Computed values

orthorhombic K2Al2O(OH)6 (Aea2, No. 41) | DFT-r2SCAN | size of the Al NMR quadrupolar coupling CQ: 4.07 MHz | highest zero-field quadrupole resonance frequency of the Al nuclei: 1.17 MHz
La6MgTe8 (Fm-3m) | r2SCAN+rVV10 | compression modulus: 52 GPa
Rb5RuO4F2 (Amm2) | DFT-r2SCAN | NN Ru–O separation: 1.83 Å | NN Rb–F separation: 2.75 Å | NN Rb–O separation: 2.76 Å
Yb2O2(CN2) (P-3m1), at 300 K | DFT-r2SCAN | median group speed of heat-carrying modes in the direction of poorest heat conduction: 2.2 km s⁻¹ | median lifetime of the phonons responsible for heat conduction along the hardest heat-flow direction: 14 ps
tetragonal SrAu2ZnAl (I-4m2, No. 119) | DFT-r2SCAN | elastic stiffness C11: 90.4 GPa | elastic stiffness C12: 60.3 GPa | elastic stiffness C13: 69.2 GPa | elastic stiffness C33: 99.9 GPa | elastic stiffness C44: 30.1 GPa | elastic stiffness C66: 13.5 GPa
orthorhombic TiSiO4 (titanium orthosilicate) (Cmmm, No. 65), applied [010]–[001] shear of +1.5% | EV93 | theoretical energy band gap: 1.27 eV
L12 Pd3Sn (Pm-3m, No. 221) | B3LYP | ΔEf: -0.52 eV/atom
yttrium orthosilicate (001) covered by tin (100) | r2SCAN+rVV10 (remark: this method failed a lab check: a work of adhesion's change between two substrates) | work of separation W_sep: 0.65 J m-2 | W_adh (upper limit 2 × metal surface energy): 0.65 J m-2 | contact angle θ: 85 °
C15 ZrNi2 | DFT-r2SCAN (remark: metallic, and in good metals electrons carry most of the heat) | K/μ: 2.22 | vl: 5.87 km s⁻¹ | transverse speed of sound: 3.12 km s⁻¹ | average speed of sound: 3.48 km s⁻¹ | Debye temperature: 433 K | κL,min: 1.2 W/mK
C15H16AlN3O (P-1) | r2SCAN+rVV10 | size of the O NMR quadrupolar coupling CQ: 9.14 MHz | highest zero-field quadrupole resonance frequency of the O nuclei: 2.74 MHz
tetragonal LaPdAuGe2 (I-4m2, No. 119) | DFT-r2SCAN | elastic stiffness C11: 167 GPa | elastic stiffness C12: 57.8 GPa | elastic stiffness C13: 89.9 GPa | elastic stiffness C33: 165 GPa | elastic stiffness C44: 51.5 GPa | elastic stiffness C66: 30.4 GPa
monoclinic MgMn3O(PO4)3 (P21/m, No. 11) | r2SCAN+U | net magnetization: 0.00 μ_B/atom
CaMgAgZn (F-43m) | DFT-r2SCAN | interband part of Im ε(ω) at a photon energy of 3 eV: 3.8 | interband part of Im ε(ω) at a photon energy of 5 eV: 3.6
monoclinic Li3CuHf2Se6 (C2/m, No. 12) | DFT-r2SCAN | me*[010]: 0.37 m_0 | me* at 4° from [101]: 0.63 m_0 | me* at 3° from [10−1]: 3.3 m_0
a-Ge0.31Sb0.11S0.58 | r2SCAN+rVV10 (remark: a learned potential made the glass) | isochoric specific heat capacity from harmonic phonons at 100 K: 0.255 kJ/(kg K) | isochoric specific heat capacity from harmonic phonons at 150 K: 0.329 kJ/(kg K) | isochoric specific heat capacity from harmonic phonons at 200 K: 0.372 kJ/(kg K) | isochoric specific heat capacity from harmonic phonons at 250 K: 0.398 kJ/(kg K) | isochoric specific heat capacity from harmonic phonons at 300 K: 0.414 kJ/(kg K) | isochoric specific heat capacity from harmonic phonons at 400 K: 0.432 kJ/(kg K)
orthorhombic Li2(OH)I (Pnma, No. 62), V_I center, in the growth environment that most promotes this defect | r2SCAN with HSE06 band edges | formation energy at the VBM for charge state +1: -1.24 eV | formation energy at the VBM for charge state 0: 2.66 eV | formation energy at the VBM for charge state -1: 7.68 eV
CuAu-I GaAlAs2 | DFT-r2SCAN (remark: signs depend on the cell's orientation) | Pockels tensor component r13: 1.69 pm/V | Pockels tensor component r51: 1.64 pm/V
trigonal HfTaS2Se2 (P3m1, No. 156) | r2SCAN+D3(BJ) | a: 3.560 Å | unit-cell edge length c: 12.12 Å
TiV3SSe7 (Pm), on the lattice of TiMo3SSe7 | rev-vdW-DF2 | density of electronic states g(E) within roughly 0.4 eV on either side of the Fermi level: 0.526 states/eV per atom | spin polarisation in the vicinity of the Fermi level: 12.65 % | maximum site-projected spin moment: 0.889 μB
tetragonal Zn2SeS (P-4m2, No. 115), Se_Zn center, in the growth environment that most promotes this defect | r2SCAN with HSE06 band edges | formation energy at the VBM for charge state +2: 1.16 eV | formation energy at the VBM for charge state +1: 1.34 eV | formation energy at the VBM for charge state 0: 1.96 eV | formation energy at the VBM for charge state -1: 3.97 eV | formation energy at the VBM for charge state -2: 5.99 eV
trigonal SrGe2Se3 (P-3m1, No. 164) | DFT-HSE06 | theoretical lowest direct bandgap: 1.326 eV | directionally averaged hole effective mass (harmonic mean): 0.314 m_0
SnVSe2 (P-6m2) | DFT-r2SCAN | elastic stiffness C11: 102 GPa | elastic stiffness C12: 28.6 GPa | elastic stiffness C13: 14.9 GPa | elastic stiffness C33: 160 GPa | elastic stiffness C44: 9.1 GPa
cubic MgCd3S4 (P-43m, No. 215), conduction electrons | HSE06+SOC | maximum S²σ/τ at 300 K: 1.8 ×10¹⁰ W/(m K² s) | maximum S²σ/τ at 600 K: 5.1 ×10¹⁰ W/(m K² s) | maximum S²σ/τ at 900 K: 9.1 ×10¹⁰ W/(m K² s)
a-Si0.62Y0.38O1.81 | r2SCAN+rVV10 (remark: a learned potential made the glass; this method failed its lab check; its conductivities tend to be low) | AF thermal conductivity at 600 K: 0.867 W/mK
PdPtCu4 (F-43m) | DFT-r2SCAN | DOS(EF): 0.31 per eV per atom
tetragonal IrGa3 (P42/mnm, No. 136), 193Ir Mössbauer spectrum | DFT-r2SCAN | chemical isomer shift of Ir relative to iridium metal: -0.46 mm/s
trigonal Cu2TaF8 (P-3m1, No. 164) | r2SCAN+U | magnetisation μ0M: 0.080 T | spin polarisation at the Fermi level: -100 %
rhombohedral Cs2GeTe3O12 (R-3m, No. 166) | DFT-r2SCAN | energy above the hull (EAH): 0.0 meV atom⁻¹ | atomization energy per atom: 3.99 eV/atom | volumetric mass density: 5.95 g/cc | formation energy with SOC: -1.419 eV/atom
monoclinic Al2Ge2O7 (C2/c, No. 15), Co_Al center | r2SCAN with HSE06 band edges (remark: further charges may be stable) | donor level (0/+) above Ev: 1.23 eV | donor level (0/+) below Ec: 4.39 eV | acceptor level (−/0) above Ev: 3.59 eV | acceptor level (−/0) below Ec: 2.03 eV
monoclinic Sr2VO3(PO4) (Cm, No. 8) | DFT-HSE06 | theoretical energy band gap: 4.99 eV
monoclinic LiAg2CeCl8 (P2/m, No. 10) | DFT-HSE06 | max. abs. magnetic moment per Ag atom (within atomic spheres): 0.21 μB | max. abs. magnetic moment per Cl atom (within atomic spheres): 0.16 μB
tetragonal BaFeCoAs2 (I-4m2, No. 119) | DFT-r2SCAN | DOS(EF): 0.39 per eV per atom